## La₇Ni₂Te₂ [Imm2]
r²SCAN results
magnetic moment per formula unit: 0.03 μB

## NdS3 [Cmcm]
HSE06+D3(BJ) results
remark: another spin order may be lower
magnetic moment per formula unit: 2.67 μB